First-principles data

monoclinic NiNa3O3 (space group Cc) was studied in r²SCAN, where its ρ_calc equals 3.09 g/cm^3, its ΔE vs. competing phases equals 51 meV atom⁻¹ and its cohesive energy equals 3.69 eV atom⁻¹.
tetragonal Sc2BGe2 (space group I4/mmm) was studied in LDA, where its DOS within ~0.2 eV of EF equals 0.536 states/eV per atom.
Measurements on unstrained Li (bcc, Im-3m) find a resistivity of 8.55 μΩ cm (273 K). bcc lithium ((001) plane strained biaxially by -1.6%) was studied in GGA-PBEsol, where its bulk resistivity at room temperature equals 11.1 μΩ-cm.
ThMn6Sn6 (space group Immm) was studied in r2SCAN+rVV10, where its volume per atom equals 19.7 Å^3/atom.